Computed values

Q: What does r²SCAN give for ScFe₄B₄ (P4₂/n)?
A: The energy above the ground-state hull is 131 meV per atom, the cohesion energy is 5.60 eV atom⁻¹, the density of states at the Fermi level is 0.38 per eV per atom, the band value of the electronic specific heat coefficient is 8.10 mJ/(mol K²) and the volumetric mass density is 5.72 g/cc.

Task: estimate the r²SCAN result for HfZrRh2 (Cmcm).
Answer: energy above the ground-state hull 0.0 meV per atom, cohesion energy 6.66 eV atom⁻¹, density of states at the Fermi level 0.37 per eV per atom, band value of the electronic specific heat coefficient 3.48 mJ/(mol K²), volumetric mass density 11.08 g/cc and formation enthalpy with spin-orbit coupling -0.933 eV atom⁻¹